PBEsol+DMFT gives rhombohedral NiSe (nickel(II) selenide) [No. 166] an electronic specific heat coefficient C_el/T of 4.778 mJ/(mol K²).
PBEsol+DMFT gives orthorhombic Mn₂Co₂HfZrSi₄ [No. 21] an electronic specific heat coefficient C_el/T of 19.45 mJ/(mol K²).
PBEsol+DMFT gives cubic ScIrCoGe [No. 216] (pressurized to 20 GPa) an electronic specific heat coefficient C_el/T of 23.572 mJ/(mol K²).
PBEsol+DMFT gives the (1 0 0) surface plane of tetragonal LaRu₂GeP [No. 107] (t_film = 4.1 Å) an electronic specific heat coefficient C_el/T of 11.290 mJ/(mol K²).
PBEsol+DMFT gives tetragonal Pd₄S₃O [No. 121] an electronic specific heat coefficient C_el/T of 1.456 mJ/(mol K²).
PBEsol+DMFT gives C15 ZrMn2 [Fd-3m] an electronic specific heat coefficient C_el/T of 29.754 mJ/(mol K²).
PBEsol+DMFT predicts that the (311) surface of Ni3In [Pm-3m] (4.4 Å film) has an electronic specific heat coefficient C_el/T of 33.016 mJ/(mol K²).
PBEsol+DMFT predicts that trigonal HfTi₂Te₆ [No. 162] has an electronic specific heat coefficient C_el/T of 10.197 mJ/(mol K²).
PBEsol+DMFT gives trigonal NiAg₂Al₃ [No. 156] (at the lattice parameters of NiAg₂In₃) an electronic specific heat coefficient C_el/T of 6.186 mJ/(mol K²).
PBEsol+DMFT predicts that the (11-20) surface of MoCoNi [P3m1] (5.2 Å film) has an electronic specific heat coefficient C_el/T of 20.898 mJ/(mol K²).
PBEsol+DMFT gives tetragonal V₃Mo₂ [No. 139] (at the lattice parameters of Ti₃Mo₂) an electronic specific heat coefficient C_el/T of 16.505 mJ/(mol K²).
PBEsol+DMFT predicts that Co3Pt4Cu [P4/mmm] has an electronic specific heat coefficient C_el/T of 150.00 mJ/(mol K²).